Simulation summary

formula; space group; system; method; result
BeAlZrBO6; P-1; -; r2SCAN meta-GGA; electronic permittivity by r2SCAN 3.74
Y6IrO12; R-3; (11-20) surface, ending in Y over O, from the bulk band edges; r2SCAN meta-GGA; surface ionization energy 4.1 eV